## RhPtNiAl₃ in P4mm, tetragonal
DFT (r2SCAN) results
volume of the unit cell (Z = 1): 78.81 Å³

## AlB₆ in Pm3̄m, cubic
DFT (PBE) results
volume of the unit cell: 71.40 Å³
number of atoms in the cell: 7

## V4Be2C5 in P-3m1
DFT (r2SCAN) results
volume of the unit cell: 91.41 Å³
number of atoms in the cell: 11

## LaAuCu₂ in Amm2, orthorhombic
DFT (PBEsol) results
volume of the unit cell: 297.4 Å³
number of atoms in the cell: 16
volume per atom: 18.59 Å³

## V3Ir in Fm-3m
DFT (PBEsol) results
volume of the unit cell (Z = 4): 208.8 Å³

## Rb₁₂O₃Br₅ in P6̄2m, hexagonal
r2SCAN+rVV10 results
volume of the unit cell: 719.2 Å³
number of formula units Z: 1
volume per atom: 35.96 Å³

## V₃C₂ in Cmcm, orthorhombic
DFT (r2SCAN) results
volume of the unit cell: 194.0 Å³
number of formula units Z: 4
volume per atom: 9.698 Å³

## Al₅InPAs₅ in Pm, monoclinic
DFT (r2SCAN) results
volume of the unit cell (Z = 1): 279.4 Å³

## MgHg₄SSe₄ in R3m, rhombohedral
PET-OMat-S (machine-learned potential) results
volume of the unit cell (hexagonal axes): 876.9 Å³
number of formula units Z: 3

## BaYNO in P4/mmm, tetragonal
DFT (PBEsol) results
volume of the unit cell (4 atoms): 71.07 Å³

## Co₃Sn₂S₂ in R3̄m, rhombohedral
PET-OMat-S (machine-learned potential) results
volume of the unit cell (hexagonal axes, Z = 3): 330.8 Å³

## tetragonal Mo₂NiB₂
DFT (r2SCAN) results
volume of the unit cell: 102.7 Å³
number of formula units Z: 2

## TlMnP₃O₉ in Pnma, orthorhombic
r2SCAN+U results
volume of the unit cell: 852.9 Å³
number of formula units Z: 4
volume per atom: 15.23 Å³

## GaAlNAs in P222₁, orthorhombic
DFT (r2SCAN) results
volume of the unit cell: 128.4 Å³
number of atoms in the cell: 8

## CaHOF in R3m, rhombohedral
vdW-DF3-opt2 results
volume of the unit cell (hexagonal axes, 12 atoms): 162.5 Å³

## ScMgCu₄Al₂ in P4/mmm, tetragonal
DFT (r2SCAN) results
volume of the unit cell (8 atoms): 114.4 Å³

## PbZnSSe in P4/mmm
PET-OMat-S (machine-learned potential) results
volume of the unit cell (4 atoms): 95.28 Å³

## Li3YBi2 in P-3m1
rev-vdW-DF2 results
volume of the unit cell: 134.2 Å³
number of atoms in the cell: 6
volume per atom: 22.36 Å³

## calcite-type CdCO₃
DFT (PBE) results
volume of the unit cell (hexagonal axes, Z = 6): 362.0 Å³

## In2Ga5P6Sb in R3m
PET-OMat-S (machine-learned potential) results
volume of the unit cell (hexagonal axes, Z = 3): 992.8 Å³

## Cs₂Au₂I₃Cl₃ in Fmm2, orthorhombic
DFT (PBE) results
volume of the unit cell (40 atoms): 1599 Å³

## Sc₂AlGaO₆ in Cm, monoclinic
SevenNet-0 (machine-learned potential) results
volume of the unit cell: 237.3 Å³
number of formula units Z: 2
volume per atom: 11.86 Å³

## Hf₃₂CuC₂₈S₈ in P3m1, trigonal
DFT (r2SCAN) results
volume of the unit cell (Z = 1): 963.2 Å³

## ScNi₃B₂ in P6/mmm, hexagonal
hybrid DFT (HSE06) results
volume of the unit cell (Z = 1): 61.62 Å³

## CsRbCa₂H₆ in Fm3̄m, cubic
DFT (r2SCAN) results
volume of the unit cell: 758.0 Å³
number of formula units Z: 4

## WMo₂TiSe₈ in P6̄m2, hexagonal
GFN1-xTB (tight binding) results
volume of the unit cell (Z = 1): 234.1 Å³

## ordered W₀.₅Mo₀.₅Si₂ in P4/nmm, tetragonal
hybrid DFT (HSE06) results
volume of the unit cell: 159.6 Å³
number of atoms in the cell: 12

## ordered GaP₀.₇₅As₀.₂₅ in Cm, monoclinic
PET-OMat-S (machine-learned potential) results
volume of the unit cell (16 atoms): 344.9 Å³

## Cd3Mg3SSe5 in P3m1
DFT (PBEsol) results
volume of the unit cell (Z = 1): 319.1 Å³

## Na₃NiO₂ in P4₂/mnm, tetragonal
DFT (PBEsol) results
volume of the unit cell: 184.1 Å³
number of atoms in the cell: 12
volume per atom: 15.34 Å³

## BiAlO₃ in Pcca, orthorhombic
DFT (r2SCAN) results
volume of the unit cell (Z = 4): 267.0 Å³

## In₂Al₆P₅As₃ in P3m1, trigonal
DFT (PBEsol) results
volume of the unit cell (16 atoms): 360.4 Å³
volume per atom: 22.53 Å³